Task: estimate the GFN1-xTB (tight binding) result for PbGe₈Si₃ (P3m1).
Answer: frequency of the lowest Γ-point optical mode (negative values denote imaginary frequencies) 19.40 cm^-1

Task: estimate the HSE06 result for SnNiAgSc (F-43m).
Answer: frequency of the lowest Γ-point optical mode (negative values denote imaginary frequencies) 86.80 cm^-1

Q: What does LDA give for InSiCN (P3m1)?
A: The frequency of the lowest Γ-point optical mode (negative values denote imaginary frequencies) is 159.8 cm^-1.

Q: What does rVV10 give for Mg3BN3 (P63/mmc) (-0.75% biaxial strain in the (0001) plane)?
A: The frequency of the lowest Γ-point optical mode (negative values denote imaginary frequencies) is 52.28 cm^-1.